Computed values

At the DFT (r2SCAN) level, CrZr₆Br₁₂ in R3̄ shows a unit cell volume (hexagonal axes) of 1663 Å³ and a number of atoms in the cell of 57.

At the rev-vdW-DF2 level, AsSeI in P2₁/c shows a unit cell volume (12 atoms) of 349.7 Å³.

According to SevenNet-0 (machine-learned potential), Ti₃Co₇ in C2/m has a unit cell volume (20 atoms) of 237.5 Å³.

According to PET-OMAD-S (machine-learned potential), wolframite-type GaNbO₄ has a unit cell volume (Z = 2) of 127.3 Å³ and a volume per atom of 10.61 Å³.

At the DFT (r2SCAN) level, TiFeP in Pnma shows a unit cell volume (Z = 4) of 150.8 Å³.

According to r2SCAN+rVV10, Ga₂SiPo in I4̄2d has a unit cell volume (Z = 4) of 427.7 Å³.

According to DFT (PBE), G-phase Ta₆Co₁₆Ge₇ has a unit cell volume (116 atoms) of 1464 Å³.

At the HSE06+D3 level, (NH4)2PdCl4 in P422 shows a unit cell volume of 211.8 Å³ and a number of atoms in the cell of 15.

At the SG4 level, CdMgSe2 in Pmc21 shows a unit cell volume of 216.9 Å³, a number of atoms in the cell of 8 and a volume per atom of 27.12 Å³.

According to rev-vdW-DF2, CdSnS₂ in P4mm has a unit cell volume of 97.57 Å³, a number of atoms in the cell of 4 and a volume per atom of 24.39 Å³.

At the DFT (PBEsol) level, In₃AlBi₄ in P4̄m2 shows a unit cell volume of 291.3 Å³ and a number of formula units Z of 1.

According to hybrid DFT (HSE06), VRuFeIn in F4̄3m has a unit cell volume (Z = 4) of 221.9 Å³ and a volume per atom of 13.87 Å³.

At the DFT (r2SCAN) level, Ba₆Zn₅O₁₅ in R32 shows a unit cell volume (hexagonal axes) of 1155 Å³ and a number of formula units Z of 3.

At the PET-MAD-S 1.6 (machine-learned potential) level, TaNb2N3 in R32 shows a unit cell volume (hexagonal axes) of 195.8 Å³ and a number of formula units Z of 3.

At the hybrid DFT (HSE06) level, Ti₂IrCo in R3̄m shows a unit cell volume (hexagonal axes) of 171.9 Å³, a number of formula units Z of 3 and a volume per atom of 14.32 Å³.

According to r2SCAN+rVV10, Zn2OS in P3 has a unit cell volume (Z = 12) of 736.8 Å³.

According to rVV10, PtSSe in R-3m has a unit cell volume (hexagonal axes) of 379.8 Å³ and a number of formula units Z of 6.

According to PW91, NbWAl₆ in Cmmm has a unit cell volume of 249.5 Å³ and a number of formula units Z of 2.

At the DFT (PBEsol) level, PbCaSb₄O₁₂ in P3̄1m shows a unit cell volume of 251.2 Å³ and a number of formula units Z of 1.

At the optB88-vdW level, LaNiAl in P6̄m2 shows a unit cell volume (3 atoms) of 66.18 Å³ and a volume per atom of 22.06 Å³.

At the DFT (r2SCAN) level, Sm₄O₄Se₃ in Amm2 shows a unit cell volume of 422.4 Å³ and a number of atoms in the cell of 22.

At the DFT (r2SCAN) level, BaNi₂Si₂ in Cmcm shows a unit cell volume (20 atoms) of 394.6 Å³.

At the rev-vdW-DF2 level, rhombohedral WS₂ shows a unit cell volume (hexagonal axes, Z = 3) of 161.7 Å³ and a volume per atom of 17.97 Å³.

According to r2SCAN+D4, trigonal Se in P3221 (remark: doubtful: it relaxed to a cell whose proportions differ from the given one's by over 8%) has a unit cell volume (3 atoms) of 81.96 Å³.

According to r2SCAN+rVV10, C8H12CuN4O6V2 in P21/c has a unit cell volume of 660.7 Å³, a number of formula units Z of 2 and a volume per atom of 10.01 Å³.

According to DFT (r2SCAN), BaCd₂ in Imma has a unit cell volume of 382.2 Å³ and a number of atoms in the cell of 12.

According to PET-OMAD-S (machine-learned potential), La2Cu7AgSi4 in Cm has a unit cell volume of 433.2 Å³ and a number of formula units Z of 2.

At the DFT (r2SCAN) level, La4FeIr5 in C2 shows a unit cell volume of 436.2 Å³, a number of atoms in the cell of 20 and a volume per atom of 21.81 Å³.

According to DFT (r2SCAN), ScNbV2P2 in I4mm has a unit cell volume (12 atoms) of 175.7 Å³ and a volume per atom of 14.64 Å³.

At the rVV10 level, Mo₂ReS₄Se₂ in P3m1 shows a unit cell volume of 176.0 Å³ and a number of formula units Z of 1.

At the DFT (r2SCAN) level, K₈Pb₂O₇(O₂) in P1 shows a unit cell volume of 383.2 Å³ and a number of formula units Z of 1.

At the DFT (PBEsol) level, MgAgPO₄ in Cmcm shows a unit cell volume (28 atoms) of 310.6 Å³.